We ran r²SCAN+U+rVV10 and HSE06 on Tutton salt Tl2Mn(SO4)2·6H2O and found that its ε∞ is 2.58, its lattice contribution to the static dielectric constant is 5.57, its index of refraction (n) is 1.61, its birefringence Δn is 0.019, its reflectance in the transparent region below the gap is 0.054 and its high-frequency polarizability α∞ is 27.5 Å³ per formula unit. In experiments on it, the refractive index is 1.6084 (schönite type, single crystal, at 589.3 nm, greatest principal value, 298 K, prism method) and the size of the birefringence is 0.0223 (monoclinic Tutton's salt, single crystal, at 589 nm).

We ran r²SCAN+rVV10 on C6H4F2 (space group P21/c) and found that its elastic tensor component C44 is 2.9 GPa, its elastic tensor component C55 is 5.3 GPa, its elastic tensor component C66 is 6.8 GPa, its elastic tensor component C15 is 0.8 GPa, its elastic tensor component C25 is -1.6 GPa and its elastic tensor component C35 is 2.1 GPa.

When AgZrRuRh (space group F-43m) is calculated with PET-OMat-S (machine-learned potential), the E_form is -0.14 eV per atom.

When intermetallic ScPtNiGa (space group P-6m2) is calculated with PET-OMat-S (machine-learned potential), the E_form is -0.79 eV per atom.

When VCl2F2 (space group P2/c) is calculated with r²SCAN+U+rVV10, the n(V 3d) per atom summed over filled states is 3.0, the VBM-referenced center of mass of the occupied V 3d partial DOS is -3.42 eV, the n(Cl 3p) per atom summed over filled states is 5.2, the VBM-referenced center of mass of the occupied Cl 3p partial DOS is -2.43 eV, the n(F 2p) per atom summed over filled states is 5.5 and the VBM-referenced center of mass of the occupied F 2p partial DOS is -5.18 eV.

When intermetallic Ir3AgCu4 (space group Cm) is calculated with optB88-vdW, the electronic DOS in a window of about ±0.2 eV centered on the Fermi energy is 1.052 states/eV per atom.

We ran r²SCAN with HSE06 band edges on a S-site vacancy in Li3BS3 (space group Pnma) (site 4c at 0.3 0.25 0.16, in the growth that favours it most) and found that its formation energy with the Fermi level at midgap is 3.12 eV.

When potassium ruthenium oxide (K4RuO5) (space group C2) is calculated with r²SCAN, the electron effective mass along the b axis is 5.3 m0.

We ran r²SCAN+rVV10 on indium uranium selenide (In2USe3) (space group C2/m) and found that its U–Se nearest-neighbor distance is 2.81 Å and its In–Se nearest-neighbor distance is 3.09 Å.

We ran r²SCAN on zirconium cobalt silicide (ZrCoSi3) (space group Cmmm) and found that its DOS at EF is 0.30 per eV per atom.

We ran r²SCAN with HSE06 band edges on an Y self-interstitial in yttrium copper antimonide (Y3Cu3Sb4) (space group I-43d) and found that its number of singly occupied orbitals in the +3 charge state is 2.

When InPO4·H2O (space group P-1) is calculated with r²SCAN, the elastic tensor component C45 is 0.3 GPa, the elastic tensor component C46 is 0.3 GPa and the elastic tensor component C56 is -2.9 GPa.

When intermetallic Th7Rh3 (space group P63mc) is calculated with HSEsol, the a-axis length is 9.895 Å and the lattice constant c is 6.235 Å. Experimentally, it has a = 10.031, c = 6.287 Å (D102).

We ran HSE06 on Nb4AlSn (space group I422) and found that its electronic DOS in a window of about ±0.2 eV centered on the Fermi energy is 0.662 states/eV per atom.

When intermetallic Sc6Pd5In (space group Immm) is calculated with r²SCAN, the DOS at EF is 0.64 per eV per atom.

We ran PET-OMat-S (machine-learned potential) on Cd replacing Si in hexagonal MoSi2 (1 in 18) and found that its substitutional energy is 2.10 eV.

When the MoTeS/HfS2 vdW heterojunction is calculated with r²SCAN+rVV10 with HSE06 band edges, the ΔEc (MoTeS relative to HfS2) is 0.112 eV.

When Cd2TeSe (space group I-42d) (at 300 K) is calculated with r²SCAN+rVV10, the phononic part of the thermal conductivity is 3.8 W/mK, the isotopically pure κph is 3.8 W/mK, the polycrystalline lattice thermal conductivity (100 nm grain size) is 1.8 W/mK, the lattice thermal diffusivity is 3.0 mm²/s, the ρc_v is 1.28 MJ/(m³ K) and the heat-capacity-weighted anharmonic phonon linewidth as a percentage of frequency is 3.3.

We ran MACE-MPA-0 (machine-learned potential) on the (100) surface of Pt4Pd4Bi (space group I4/mmm) (4.2 Å film) and found that its E_surf is 1.57 J/m2.

When La4GaSbN (space group Cmcm) is calculated with r²SCAN+rVV10, the absolute value of the nuclear quadrupole coupling constant of antimony is 123 MHz, the highest nuclear quadrupole resonance frequency of antimony is 36.2 MHz, the principal component of the electric field gradient at the nitrogen site is 3.86 ×10²¹ V/m², the ηQ(N) is 0.04, the absolute value of the nuclear quadrupole coupling constant of nitrogen is 1.91 MHz and the highest nuclear quadrupole resonance frequency of nitrogen is 1.45 MHz.

We ran r²SCAN on magnesium manganese sulfide (MgMn2S4) (space group I41/amd) and found that its principal component of the electric field gradient at the magnesium site is 0.61 ×10²¹ V/m², its ηQ(Mg) is 0.00, its absolute value of the nuclear quadrupole coupling constant of magnesium is 2.91 MHz, its highest nuclear quadrupole resonance frequency of magnesium is 0.874 MHz, its principal component of the electric field gradient at the manganese site is 1.19 ×10²¹ V/m² and its ηQ(Mn) is 0.32.

We ran SevenNet-l3i5 (machine-learned potential) on MgZn4SSe4 (space group I-4m2) (+2% uniaxial strain along [001]) (remark: without LO-TO splitting) and found that its highest Γ-point phonon frequency is 318 1/cm.

We ran r²SCAN on barium copper arsenide (BaCu2As4) (space group Fddd) and found that its DOS at EF is 0.24 per eV per atom.

We ran r²SCAN on intermetallic Sc4MgRh5 (space group P4/mmm) and found that its Sc–Rh nearest-neighbor distance is 2.72 Å and its Mg–Rh nearest-neighbor distance is 2.74 Å.

When electrons in the conduction band of thallium aluminum selenide (TlAlSe2) (space group I4/mcm) is calculated with r²SCAN + SOC (remark: The undoped crystal's own electrons and holes change the coefficient by 10 μV/K or more up to 10¹⁸ per cm³ at 900 K, and the second set's often at heavier doping and lower temperature too. Those values hang on the gap, and on giving electrons and holes the same relaxation time. r2SCAN usually makes a gap too narrow. HSE06 gives these bands a gap of 0.79 eV), the maximum power factor divided by relaxation time at 300 K is 2.8 ×10¹⁰ W/(m K² s), the maximum power factor divided by relaxation time at 600 K is 10 ×10¹⁰ W/(m K² s) and the maximum power factor divided by relaxation time at 900 K is 21 ×10¹⁰ W/(m K² s).

We ran LDA on intermetallic MnFe2Ni(11-20) (space group P3m1) (3.7 Å film) and found that its magnetization M is 2.57 μB/atom.

We ran r²SCAN + SOC on p-type conduction in Hg5SeS4 (space group P3m1) (remark: The undoped crystal's own electrons and holes change the coefficient by 10 μV/K or more up to 10¹⁹ per cm³ at 300 K, up to 10²⁰ at 600 K and up to 10²⁰ at 900 K, and the second set's often at heavier doping and lower temperature too. Those values, of which some even have their sign reversed, hang on the gap, and on giving electrons and holes the same relaxation time. r2SCAN can close a real gap) and found that its thermopower at 600 K for a doping level of 1e+18 cm⁻³ is -87 μV/K, its thermopower at 600 K for a doping level of 1e+19 cm⁻³ is -63 μV/K, its thermopower at 600 K for a doping level of 1e+20 cm⁻³ is 126 μV/K and its thermopower at 600 K for a doping level of 1e+21 cm⁻³ is 75 μV/K.

When H in an interstitial position in MoSeS (space group P-3m1) (in the growth that favours it most) is calculated with r²SCAN+rVV10 with HSE06 band edges (remark: further charges may be stable), the formation energy with the Fermi level at midgap is 1.85 eV.

We ran r²SCAN+rVV10 on P4/mmm MnAl(201) on F-43m GaN(110) and found that its shortest distance across the interface is 1.92 Å and its interface dipole is -0.428 eV.

We ran r²SCAN+rVV10 on intermetallic InBi (space group P4/nmm) (remark: without LO-TO splitting) and found that its highest Γ-point phonon frequency is 135 1/cm.

We ran HSE06 + SOC on holes in sulvanite Cu3NbS4 (space group P-43m) and found that its thermopower at 600 K for a doping level of 1e+18 cm⁻³ is 690 μV/K, its thermopower at 600 K for a doping level of 1e+19 cm⁻³ is 492 μV/K, its thermopower at 600 K for a doping level of 1e+20 cm⁻³ is 298 μV/K and its thermopower at 600 K for a doping level of 1e+21 cm⁻³ is 125 μV/K.

When In5Ga2N5As2 (space group R3m) (at 3 GPa) is calculated with r²SCAN, the frequency of the lowest Γ-point optical mode (negative values denote imaginary frequencies) is 21.29 1/cm.